DFT results

crystal; space group; case; theory; remark; result
tetragonal Hf2Pt3; #139; -; DFT-r2SCAN; -; "D(EF) with spin-orbit interaction 0.41 per eV per atom; E_coh (SOC) 6.66 eV per atom"
Ca2GdTaO6; Pc; -; DFT-r2SCAN; -; "number of electrons in occupied 2p states per O atom 5.1; occupied O 2p band centre relative to the VBM -1.64 eV"
SrAgSCl; P4/nmm; -; r2SCAN+D3(BJ)-ATM; without LO-TO splitting; ω_max(Γ) 278 1/cm
Ti2I2BrCl; Pmn21; -; r2SCAN+U+rVV10; -; "energy above hull (E_hull) 16 meV atom⁻¹; calculated density 4.25 g/cm3; E_form (SOC) -1.320 eV per atom"
LaSb3O9; Cmcm; Cl on O's site, site 8f at 0 0.16 0.62, in the growth that favours it most; r2SCAN with HSE06 band edges; further charges may be stable; "E_f(q = +1, EF = E_VBM) -0.99 eV; E_f(q = -1, EF = E_VBM) 5.64 eV"
trigonal Ba3ZnSb2O9; #164; 600 K; DFT-r2SCAN; -; "Λ_median of heat-carrying phonons 11 nm; κ-weighted median phonon speed 3.0 km s⁻¹; median phonon scattering time for heat-carrying modes 3.4 ps"
triclinic SnHfSiGeO7; #1; -3.6% strain applied along the [001] axis; DFT-r2SCAN; -; static εr 20.7
monoclinic Ti2NiAs; #11; -; DFT-r2SCAN; -; (ρλ)_max (worst transport axis) 29.0 ×10⁻¹⁶ Ω m²
CrIrBe4; F-43m; -; DFT-r2SCAN; -; number of electrons per f.u. not assigned to any atom 2.74
trirutile MgSb2O6(001)/cubic BaS(100) heterointerface, coincidence cell 2; -; -; r2SCAN+rVV10 with HSE06 band edges; -; "valence band offset Ev(film) − Ev(substrate) -0.511 eV; conduction band offset Ec(film) − Ec(substrate) -0.303 eV"
tetragonal PaP2; #129; -; DFT-r2SCAN; -; "G 67.2 GPa; Young's modulus E 172 GPa; Poisson coefficient 0.28; calculated density 8.29 g/cm3; bulk modulus B 129 GPa; elastic anisotropy (universal index) 0.11"
rhombohedral Lu2OSeF2; #166; +2% isotropic strain within the (11-20) plane; DFT-r2SCAN; -; static εr 16.6
hexagonal Y3AlN2; #194; -; DFT-r2SCAN; -; "number of electrons in occupied 4d states per Y atom 1.6; occupied Y 4d band centre relative to EF -2.67 eV; number of electrons in occupied 3p states per Al atom 2.2; occupied Al 3p band centre relative to EF -1.43 eV; number of electrons in occupied 2p states per N atom 4.1; occupied N 2p band centre relative to EF -3.39 eV"
cubic Ba4Sb6O19; #197; Mo replacing Sb; r2SCAN with HSE06 band edges; -; photoluminescence linewidth at 300 K for recombination of a valence-band hole with the defect in charge state 0 0.62 eV
hexagonal Ca7H12Cl2; #174; -; DFT-r2SCAN; -; "avg. Bader charge (Ca) 1.50 e; avg. Bader charge (H) -0.73 e; avg. Bader charge (Cl) -0.85 e"
triclinic BaFeTe3; #1; -; DFT-r2SCAN; -; "calculated density 5.58 g/cm3; energy above the convex hull of competing phases 75 meV atom⁻¹; cohesive energy per atom 3.54 eV per atom"